r2SCAN+rVV10 gives Tl₃Ce₂MnS₆ in C2/m, No. 12 a ΔE_hull of 38 meV atom⁻¹, a cohesion energy of 4.49 eV/atom, a DOS at the Fermi level of 0.93 per eV per atom, a Sommerfeld parameter γ from the bare DOS at E_F of 26.3 mJ/(mol K²), a density of 6.15 g/cm^3 and a formation energy E_f calculated with spin–orbit coupling (SOC) of -1.316 eV/atom.
PBEsol+DMFT predicts that TiHg in Pmma, No. 51 (on the lattice of TiAu) has a γ of 8.100 mJ/(mol K²).
r2SCAN+rVV10 predicts that GeSbS in Pnna has a 50 K vibrational entropy of 17.7 J/(mol K), a 100 K vibrational entropy of 42.0 J/(mol K), a 200 K vibrational entropy of 80.4 J/(mol K), a 298 K vibrational entropy of 106.8 J/(mol K), a 600 K vibrational entropy of 156.9 J/(mol K) and a 1000 K vibrational entropy of 194.7 J/(mol K).
r2SCAN gives YFeRuP2 in I-4m2 a ΔE_hull of 67 meV atom⁻¹, a cohesion energy of 5.34 eV/atom, a DOS at the Fermi level of 0.42 per eV per atom, a Sommerfeld parameter γ from the bare DOS at E_F of 5.00 mJ/(mol K²) and a density of 6.95 g/cm^3.
r2SCAN predicts that NiTi₄S₈ in C2/m, No. 12 has a 50 K vibrational entropy of 18 J/(mol K), a 100 K vibrational entropy of 81 J/(mol K), a 200 K vibrational entropy of 220 J/(mol K), a 298 K vibrational entropy of 329 J/(mol K), a 600 K vibrational entropy of 541 J/(mol K) and a 1000 K vibrational entropy of 705 J/(mol K).
r2SCAN gives TaV₂Mn₃ in P4/mmm, No. 123 a ΔE_hull of 40 meV atom⁻¹, a cohesion energy of 4.65 eV/atom, a DOS at the Fermi level of 0.42 per eV per atom, a Sommerfeld parameter γ from the bare DOS at E_F of 5.88 mJ/(mol K²), a density of 8.88 g/cm^3 and a formation energy E_f calculated with spin–orbit coupling (SOC) of -0.155 eV/atom.
r2SCAN predicts that HfFeIrSn in F-43m has a ΔE_hull of 135 meV atom⁻¹, a cohesion energy of 5.81 eV/atom, a DOS at the Fermi level of 0.37 per eV per atom, a Sommerfeld parameter γ from the bare DOS at E_F of 3.48 mJ/(mol K²), a density of 13.81 g/cm^3 and a formation energy E_f calculated with spin–orbit coupling (SOC) of -0.457 eV/atom.
r2SCAN+rVV10 predicts that amorphous Hf59Sc17Zr15Si9 oxide (remark: a learned potential made the glass) has a vibrational entropy S_vib at 300 K of 2.30 k_B per atom and a zero-point vibrational energy of 71.1 meV atom⁻¹.
r2SCAN gives La₂Pd₉Sn₄ in P-3m1, No. 164 a ΔE_hull of 98 meV atom⁻¹, a cohesion energy of 4.50 eV/atom, a DOS at the Fermi level of 0.51 per eV per atom, a Sommerfeld parameter γ from the bare DOS at E_F of 18.0 mJ/(mol K²), a density of 9.47 g/cm^3 and a formation energy E_f calculated with spin–orbit coupling (SOC) of -0.642 eV/atom.
r2SCAN gives Gd₂VZnAs₂O₂ in P-4m2, No. 115 a ΔE_hull of 56 meV atom⁻¹, a cohesion energy of 5.19 eV/atom, a DOS at the Fermi level of 0.31 per eV per atom, a Sommerfeld parameter γ from the bare DOS at E_F of 5.84 mJ/(mol K²) and a density of 7.23 g/cm^3.
r2SCAN gives Ba₂NdRuO₆ in C2/m, No. 12 a C_V,m at 50 K of 55 J/(mol K), a C_V,m at 100 K of 113 J/(mol K), a C_V,m at 200 K of 178 J/(mol K), a C_V,m at 298 K of 208 J/(mol K), a C_V,m at 600 K of 237 J/(mol K) and a C_V,m at 1000 K of 245 J/(mol K).
r2SCAN+rVV10 gives Sr₆PtN in C2/m, No. 12 a ΔE_hull of 71 meV atom⁻¹, a cohesion energy of 3.29 eV/atom, a DOS at the Fermi level of 0.63 per eV per atom, a Sommerfeld parameter γ from the bare DOS at E_F of 11.92 mJ/(mol K²), a density of 4.02 g/cm^3 and a formation energy E_f calculated with spin–orbit coupling (SOC) of -0.454 eV/atom.
r2SCAN gives La₂ZrPt₄Ga₃ in P-4m2, No. 115 a ΔE_hull of 56 meV atom⁻¹, a cohesion energy of 5.55 eV/atom, a DOS at the Fermi level of 0.70 per eV per atom, a Sommerfeld parameter γ from the bare DOS at E_F of 16.6 mJ/(mol K²), a density of 11.12 g/cm^3 and a formation energy E_f calculated with spin–orbit coupling (SOC) of -1.059 eV/atom.
PBEsol+DMFT gives Zr6CoIn2 in P-62m a γ of 34.578 mJ/(mol K²).
r2SCAN predicts that PaIrSi₂ in Cmcm, No. 63 has a ΔE_hull of 0.0 meV atom⁻¹, a cohesion energy of 6.61 eV/atom, a DOS at the Fermi level of 0.68 per eV per atom, a Sommerfeld parameter γ from the bare DOS at E_F of 6.40 mJ/(mol K²), a density of 11.27 g/cm^3 and a formation energy E_f calculated with spin–orbit coupling (SOC) of -0.920 eV/atom.
PBEsol+DMFT gives V₃S₂Se₄ in P-3m1, No. 164 (on the lattice of Sn3S2Se4) a γ of 197.46 mJ/(mol K²).